DFT results

At the PET-MAD-S 1.6 (machine-learned potential) level, CdZn3Se4 in P-43m shows a cell volume V of 193.4 Å³ and a number of formula units Z of 1.
At the r2SCAN meta-GGA level, CuHg$_2$GaSe$_4$ in I-4, No. 82 shows a cell volume V (Z = 2) of 406.0 Å³ and a volume per atom of 25.38 Å³.
At the SevenNet-l3i5 (machine-learned potential) level, MnP-type palladium monosilicide shows a cell volume V of 121.1 Å³ and a number of atoms in the cell of 8.
According to DFT (PBEsol), PdRu$_8$ in I4/mmm, No. 139 has a cell volume V of 242.9 Å³ and a number of formula units Z of 2.
At the r2SCAN+U level, Ruddlesden–Popper Sr$_3$V$_2$O$_7$ shows a cell volume V of 302.4 Å³ and a number of formula units Z of 2.
According to DFT (PBEsol), Ca$_2$Ir$_3$Pb in R-3m, No. 166 has a cell volume V (hexagonal axes, Z = 3) of 347.5 Å³.
At the TPSS level, Sr3Zr2SnO9 in P4/mmm shows a cell volume V of 213.2 Å³ and a number of atoms in the cell of 15.
According to r2SCAN meta-GGA, Gd$_3$O(CO$_3$)$_3$(OH) in P31c, No. 159 has a cell volume V of 402.8 Å³ and a number of atoms in the cell of 36.
According to DFT (PBE), Co2P-type MnFeP has a cell volume V of 134.6 Å³ and a number of atoms in the cell of 12.
According to SevenNet-0 (machine-learned potential), magnesium phosphide in P-3m1, No. 164 has a cell volume V of 98.22 Å³ and a number of atoms in the cell of 5.
At the OFR2 level, HfZrSn$_2$As$_2$ in P4mm, No. 99 shows a cell volume V of 126.8 Å³, a number of atoms in the cell of 6 and a volume per atom of 21.13 Å³.
According to r2SCAN meta-GGA, InGa$_5$P$_2$As$_4$ in P3m1, No. 156 has a cell volume V of 273.5 Å³ and a number of formula units Z of 1.